Simulation summary

At the WC level, B3 AlAs (at 8 GPa) shows a calculated smallest direct gap of 2.611 eV. Experimentally, AlAs (F-43m) at ambient pressure has a smallest direct gap of 3.1 eV. At the r²SCAN level, ScHS [P-6m2] shows a net moment of 0.00 μB per atom. At the r²SCAN level, tetragonal AlPaO$_4$ [No. 141] shows a volume of 12.8 Å³ per atom. According to HSE, Sc2TcO5 [C2/m] has a volume of 11.4 Å³ per atom.